GaLuRb<sub>2</sub>BrCl<sub>5</sub> in P1 by DFT (LDA) (remark: doubtful: it includes the strain energy of another functional's geometry) -> energy of mixing from Rb2LuGaBr6 and Rb2LuGaCl6 in the R-3 structure -2.542 meV/atom